Simulation summary

r²SCAN predicts that francium cesium titanium chloride (FrCsTiCl6) (#216) has a cell volume V of 1135 Å³, a number of atoms in the cell of 36 and a volume per atom of 31.53 Å³.
PBEsol+D3(BJ) predicts that CaMg7Se8 (F-43m) has a cell volume V of 1716 Å³, a number of atoms in the cell of 64 and a volume per atom of 26.82 Å³.
vdW-DF-cx gives HfSiZrTiO8 (#25) a cell volume V of 211.5 Å³, a number of atoms in the cell of 12 and a volume per atom of 17.62 Å³.
MACE-MPA-0 (machine-learned potential) gives Li4Pd2AgAl (R-3m) a cell volume V (hexagonal axes, Z = 3) of 340.8 Å³ and a volume per atom of 14.20 Å³.
Stillinger-Weber (force field) gives Cd2Hg4Se3Te3 (#156) a cell volume V (12 atoms) of 369.6 Å³.
PBE predicts that lithium aluminum nitride (Li3AlN2) (#141) has a cell volume V (48 atoms) of 545.6 Å³.
r²SCAN+rVV10 predicts that Li5F2 (R-3m) has a cell volume V (hexagonal axes, Z = 3) of 268.8 Å³.
PBE+U gives CsMnSe2O8 (#5) a cell volume V (Z = 2) of 452.6 Å³.
vdW-DF2 predicts that ScPt6In intermetallic (#123) has a cell volume V of 144.3 Å³ and a number of atoms in the cell of 8.
r²SCAN+rVV10+SOC predicts that MgHg2S3 (Cm) has a cell volume V (24 atoms) of 583.8 Å³.
MACE-MPA-0 (machine-learned potential) gives MnS2 (Fd-3m) a cell volume V (48 atoms) of 901.6 Å³ and a volume per atom of 18.78 Å³.
PBE+D3 gives vacancy-ordered double perovskite Cs2SnI6 a cell volume V (Z = 4) of 1706 Å³.